Simulation summary

When MnBi [P63/mmc] is calculated with r²SCAN, the total spin moment is 4.0 μB per formula unit.

When La2BiTh2SbO2NH [Pmm2] is calculated with r²SCAN, the magnetic moment per formula unit is 0.00 μB.

We ran GGA-PBE on intermetallic CaPtGa [Pnma] and found that its magnetic moment is 0.00 μB/formula unit.

We ran HSE on the manganese ruthenium gold antimonide Mn2RuAuSb2 [P-4m2] (remark: another spin order may be lower) and found that its total magnetic moment is 8.04 μB per formula unit.

When the aluminum titanium nitride AlTiN [P63/mmc] is calculated with r²SCAN (remark: the magnetic order is undecided), the net moment per formula unit is 0.4 μB.

We ran r²SCAN on the erbium rhodium germanide Er2Rh3Ge [R-3m] (remark: 4f moments left out) and found that its total magnetic moment is 0.00 μB per formula unit.

When Na2MnOF4 [Immm] is calculated with r2SCAN+U, the net magnetic moment is 0.00 μB per formula unit.

We ran r2SCAN+rVV10 on As2S3 [Cm] and found that its net magnetic moment is 0.00 μB per formula unit.

When the calcium zinc cobalt oxide Ca3ZnCoO6 [Cmcm] is calculated with r2SCAN+U, the magnetic moment is 0.00 μB/formula unit.

When La2TiZnAs2O2 [P-4m2] is calculated with r²SCAN, the total magnetic moment per formula unit is 0.00 Bohr magnetons.

When intermetallic LiPt [Cmcm] is calculated with r²SCAN, the magnetic moment is 0.00 μB/formula unit.

When Mn2GeI6 [P-31m] is calculated with vdW-DF-C09 (remark: other calculations of this phase find no net moment), the magnetic moment per formula unit is 10.00 μB.

When the barium lead oxide BaPb2O5 [C2/c] is calculated with r2SCAN+rVV10, the total spin moment per formula unit is 0.00 μB.

When the strontium titanium oxide SrTiO2 [P4/mmm] is calculated with r2SCAN+U, the total magnetic moment is 0.00 μB per formula unit.

We ran r²SCAN on intermetallic GdMn2 [Cmcm] and found that its total spin moment is 4.6 μB/formula unit.

When MnRuIrSi [F-43m] is calculated with r²SCAN, the net moment is 0.00 μB/formula unit.

When Sr2MnSO6 [Fm-3m] is calculated with HSE (remark: not the ground state), the magnetic moment is 5.0 μB per formula unit.

When Li3Rh3In2 [Pn-3m] is calculated with r²SCAN, the total magnetic moment is 0.00 μB per formula unit.

When the gadolinium palladium germanide GdPd2Ge2 [Fmmm] is calculated with BEEF-vdW (remark: another spin order may be lower), the magnetic moment per formula unit is 7.04 μB.

We ran GGA-PBEsol on the gadolinium yttrium nitride GdY2N3 [P-3m1] and found that its total magnetic moment per formula unit is 7.00 μB.

We ran r²SCAN on ScNb4C4 [C2/m] and found that its total magnetic moment is 0.00 μB/formula unit.

We ran r²SCAN on Ba5Ga2Bi [I4/mcm] and found that its total magnetic moment is 2.26 μB per formula unit.

We ran r²SCAN on SrRh2Ga3 [Cmcm] and found that its total spin moment per formula unit is 0.00 μB.

When InAlAs2 [R3m] is calculated with r²SCAN, the magnetic moment per formula unit is 0.00 μB.